Task: estimate the r2SCAN result for V4Ni2N (space group Fd-3m, no. 227).
Answer: density 7.10 g/cm³, energy above competing phases -33 meV/atom, cohesive energy 5.30 eV/atom and states at Fermi level 0.63 per eV per atom

Task: estimate the r2SCAN+rVV10 result for melt-quenched amorphous Hf0.57Al0.43O1.276N0.339 (remark: a learned potential made the glass).
Answer: density 7.44 g/cm³

Task: estimate the r2SCAN result for Mn5FeCo6 (space group Cmmm, no. 65).
Answer: density 8.26 g/cm³, energy above competing phases 60 meV/atom, cohesive energy 4.24 eV/atom and states at Fermi level 0.71 per eV per atom

Task: estimate the r2SCAN+rVV10 result for melt-quenched amorphous Si14Te30S56 (remark: a learned potential made the glass).
Answer: density 3.379 g/cm³, Young's modulus 15.539 GPa, mean coordination 2.370, mean bond length 2.324 Å and formation energy -0.193 eV/atom